Task: estimate the r²SCAN+rVV10 shifted to the HSE06 gap result for orthorhombic LiZnCl₃ [Cmc2₁, #36].
Answer: n(0) 1.73, ion-clamped dielectric constant 2.99, refractive index at 589 nm 1.75, double refraction at long wavelengths 0.036, Δn(589 nm) 0.038 and Abbe coefficient 46

Q: What does RPA+ on r²SCAN's orbitals give for lithium hopping between interstitial positions in zirconium silicate (zircon-type, q = +1) (remark: this method missed its lab check)?
A: The migration energy barrier in the [0 0 1] direction is 0.07 eV.

Q: What does DFT-r2SCAN give for hexagonal LaPdTl [P6̄2m, #189]?
A: The elastic modulus c11 is 108 GPa, the elastic modulus c12 is 63.5 GPa, the elastic modulus c13 is 67.8 GPa, the elastic modulus c33 is 98.1 GPa and the elastic modulus c44 is 35.7 GPa.

Q: What does DFT-r2SCAN give for orthorhombic La₅RuSn₂ [Pbam, #55]?
A: The N(EF) is 0.86 per eV per atom.

Q: What does r²SCAN with HSE06 band edges give for an aluminum dopant on a titanium site in monoclinic BaMg₃TiN₄ [Cm, #8] (remark: further charges may be stable)?
A: The N_unpaired (q = 0) is 1 and the N_unpaired (q = -1) is 0.00.

Task: estimate the DFT-r2SCAN result for trigonal Ba₃EuNb₂O₉ [P3̄m1, #164].
Answer: avg. Bader vol. (Ba) 23.3 Å^3, avg. Bader vol. (Eu) 15.4 Å^3, avg. Bader vol. (Nb) 9.1 Å^3 and avg. Bader vol. (O) 14.0 Å^3

Task: estimate the r²SCAN+rVV10 result for Mn2AlIn [P4/mmm].
Answer: V/N 15.9 Å³ per atom

Q: What does DFT-r2SCAN give for a neutral vacant tin site (site 4 of 4) in tetragonal SrY₂Sn₉ [P4/mmm, #123] (24-atom cell)?
A: The average outward relaxation of the first-neighbor shell around the defect is -0.013 angstrom and the max. displacement of host atoms is 0.253 angstrom.

Q: What does WC give for the (100) surface of BaMgSnAs2 [Cmc21] (6.8 Å film) (remark: doubtful: it includes the strain energy of another functional's geometry)?
A: The surface formation energy is 0.71 J/m².

Q: What does r²SCAN+SOC give for electrons in SrCaZr2O6 [Cmmm]?
A: The 300 K Seebeck coefficient when doped to 1e+18 carriers per cubic centimeter is -489 μV/K, the 300 K Seebeck coefficient when doped to 1e+19 carriers per cubic centimeter is -297 μV/K, the 300 K Seebeck coefficient when doped to 1e+20 carriers per cubic centimeter is -134 μV/K and the 300 K Seebeck coefficient when doped to 1e+21 carriers per cubic centimeter is -36 μV/K.

Q: What does DFT-r2SCAN give for monoclinic Mg₈Ga₂Sn [C2/m, #12]?
A: The electronic density of states N(EF) with SO coupling is 0.28 per eV per atom.

Q: What does r²SCAN and r²SCAN+rVV10 give for Ba2MgBiSb [Cmc21]?
A: The ion-clamped dielectric constant is 9.37, the ionic part of the relative permittivity is 6.20, the refractive index n is 3.06, the birefringence magnitude is 0.106, the below-bandgap Fresnel reflectance is 0.258 and the high-frequency polarizability α∞ is 34.1 Å³ per formula unit.

Q: What does DFT-r2SCAN give for tetragonal YbCu₄Al₈ [I4/mmm, #139]?
A: The elastic shear modulus is 75.4 GPa, the Young's modulus of elasticity is 184 GPa, the Poisson ratio is 0.22, the calculated density is 5.52 g/cm³, the bulk modulus is 111 GPa and the universal anisotropy index A^U is 0.02.

Task: estimate the r²SCAN+rVV10 result for orthorhombic RbSmHgTe₃ [Cmcm, #63].
Answer: VBM-referenced center of mass of the occupied Te 5s partial DOS -10.65 eV, 5p orbital population per Te atom (occupied states) 4.8 and VBM-referenced center of mass of the occupied Te 5p partial DOS -1.88 eV

Task: estimate the r²SCAN+rVV10 result for Sr3Ca3TiS8 [R-3m].
Answer: mean vibrational wavenumber of the Sr sublattice 127 cm^-1, mean vibrational wavenumber of the Ca sublattice 184 cm^-1, mean vibrational wavenumber of the Ti sublattice 185 cm^-1 and mean vibrational wavenumber of the S sublattice 221 cm^-1

Q: What does r²SCAN with HSE06 band edges give for an aluminum dopant on a titanium site in tetragonal ordered BaHf₀.₅Ti₀.₅O₃ [P4mm, #99]?
A: The spectral width of the emission at T = 300 K (e⁻ capture, initial q = 0) is 0.65 eV.